We ran DFT (r2SCAN) on CdAl$_8$B$_{14}$ (P$\bar{6}$m2, no. 187) and found that its magnetic moment is 0.00 μB/formula unit. We ran WC on CsIrF$_6$ (R$\bar{3}$m, no. 166) (remark: another spin order may be lower) and found that its magnetic moment is 2.0 μB/formula unit. We ran r2SCAN+rVV10 on Sb2As2Te3 (P-3m1) and found that its magnetic moment is 0.00 μB/formula unit. We ran r2SCAN+U on CrPaTcO$_6$ (P312, no. 149) and found that its magnetic moment is 0.00 μB/formula unit. We ran DFT (r2SCAN) on ZnPuF$_5$ (C2/c, no. 15) and found that its magnetic moment is 0.00 μB/formula unit. When Re$_4$Sb$_2$Se$_{11}$ (P1, no. 1) is calculated with optB86b-vdW, the magnetic moment is 0.00 μB/formula unit. We ran hybrid DFT (HSE06) on Er$_4$Co$_4$BC$_3$ (Fmmm, no. 69) (remark: another spin order may be lower) and found that its magnetic moment is 17.81 μB/formula unit. When wurtzite BN is calculated with r2SCAN+rVV10, the magnetic moment is 0.00 μB/formula unit.